DFT results

crystal & space group & theory & remark & result \\
\hline
Ca2 Pd1 Sn2 & C2/m, no. 12 & DFT-r2SCAN & - & energy above hull 6 meV/atom; cohesive energy 3.76 eV/atom; states at Fermi level 0.38 per eV per atom; unenhanced Sommerfeld coefficient 4.45 mJ/(mol K²); density 5.46 g/cm³; formation energy with spin-orbit coupling -0.803 eV/atom \\
C3 Ge3 Ti4 W2 & C2/c, no. 15 & DFT-r2SCAN & - & energy above hull 35 meV/atom; cohesive energy 6.37 eV/atom; states at Fermi level 0.48 per eV per atom; unenhanced Sommerfeld coefficient 13.7 mJ/(mol K²); density 8.52 g/cm³; formation energy with spin-orbit coupling -0.603 eV/atom \\
FeTeSe & P2/m & DFT-r2SCAN & - & energy above hull 119 meV/atom; cohesive energy 3.31 eV/atom; states at Fermi level 0.51 per eV per atom; unenhanced Sommerfeld coefficient 3.63 mJ/(mol K²); density 6.31 g/cm³; formation energy with spin-orbit coupling -0.155 eV/atom \\
Ga1 Rh4 Sc2 Sn1 & R$\bar{3}$m, no. 166 & DFT-r2SCAN & - & energy above hull 26 meV/atom; cohesive energy 5.45 eV/atom; states at Fermi level 0.71 per eV per atom; unenhanced Sommerfeld coefficient 13.44 mJ/(mol K²); density 9.17 g/cm³; formation energy with spin-orbit coupling -0.960 eV/atom \\
CsCl-type TmAu & Pm$\bar{3}$m, no. 221 & DFT-r2SCAN & 4f levels left out & energy above hull 28 meV/atom; states at Fermi level 0.46 per eV per atom; unenhanced Sommerfeld coefficient 2.16 mJ/(mol K²); density 13.92 g/cm³; formation energy with spin-orbit coupling -0.979 eV/atom \\
Hf1 Na2 Pa2 Se6 & C2/m, no. 12 & r2SCAN+rVV10 & - & energy above hull 72 meV/atom; cohesive energy 5.03 eV/atom; states at Fermi level 0.59 per eV per atom; unenhanced Sommerfeld coefficient 15.4 mJ/(mol K²); density 6.67 g/cm³; formation energy with spin-orbit coupling -1.493 eV/atom \\
Hf2 N3 S3 Ti4 & C2/c, no. 15 & DFT-r2SCAN & - & energy above hull 83 meV/atom; cohesive energy 6.28 eV/atom; states at Fermi level 0.42 per eV per atom; unenhanced Sommerfeld coefficient 12.0 mJ/(mol K²); density 7.31 g/cm³; formation energy with spin-orbit coupling -1.725 eV/atom \\
Au12 In3 Mn1 & P4/mmm, no. 123 & DFT-r2SCAN & - & energy above hull 33 meV/atom; cohesive energy 3.35 eV/atom; states at Fermi level 0.31 per eV per atom; unenhanced Sommerfeld coefficient 11.7 mJ/(mol K²); density 15.86 g/cm³; formation energy with spin-orbit coupling -0.136 eV/atom \\
Ag1 In1 Sr2 & P2$_{1}$/m, no. 11 & DFT-r2SCAN & - & energy above hull 43 meV/atom; cohesive energy 2.60 eV/atom; states at Fermi level 0.65 per eV per atom; unenhanced Sommerfeld coefficient 6.08 mJ/(mol K²); density 4.81 g/cm³ \\
Mg1 N1 Ni2 Pd1 & P4/mmm, no. 123 & DFT-r2SCAN & - & energy above hull 66 meV/atom; cohesive energy 4.25 eV/atom; states at Fermi level 0.55 per eV per atom; unenhanced Sommerfeld coefficient 6.45 mJ/(mol K²); density 7.49 g/cm³ \\
Ba5 La3 S8 & R$\bar{3}$m, no. 166 & r2SCAN+rVV10 & - & energy above hull 33 meV/atom; cohesive energy 5.45 eV/atom; states at Fermi level 0.36 per eV per atom; unenhanced Sommerfeld coefficient 13.8 mJ/(mol K²); density 4.83 g/cm³ \\
Ga3 Y4 Zn1 & P4/mmm, no. 123 & DFT-r2SCAN & - & energy above hull 68 meV/atom; cohesive energy 3.91 eV/atom; states at Fermi level 0.47 per eV per atom; unenhanced Sommerfeld coefficient 8.80 mJ/(mol K²); density 5.79 g/cm³ \\
B2 Rh3 Yb1 & P6/mmm, no. 191 & DFT-r2SCAN & - & energy above hull 0.0 meV/atom; cohesive energy 5.85 eV/atom; states at Fermi level 0.65 per eV per atom; unenhanced Sommerfeld coefficient 9.24 mJ/(mol K²); density 10.74 g/cm³; formation energy with spin-orbit coupling -0.729 eV/atom \\
Al1 La5 Se4 & I4/m, no. 87 & r2SCAN+rVV10 & - & energy above hull 34 meV/atom; cohesive energy 5.45 eV/atom; states at Fermi level 0.41 per eV per atom; unenhanced Sommerfeld coefficient 9.6 mJ/(mol K²); density 5.91 g/cm³ \\
Cu3 Pt2 Sc4 & P$\bar{3}$m1, no. 164 & DFT-r2SCAN & - & energy above hull 82 meV/atom; cohesive energy 5.03 eV/atom; states at Fermi level 0.62 per eV per atom; unenhanced Sommerfeld coefficient 13.14 mJ/(mol K²); density 8.21 g/cm³; formation energy with spin-orbit coupling -0.673 eV/atom \\
Pd1 Ta1 Ti1 & P4/nmm, no. 129 & DFT-r2SCAN & - & energy above hull 50 meV/atom; cohesive energy 5.90 eV/atom; states at Fermi level 0.73 per eV per atom; unenhanced Sommerfeld coefficient 5.13 mJ/(mol K²); density 11.37 g/cm³; formation energy with spin-orbit coupling -0.322 eV/atom \\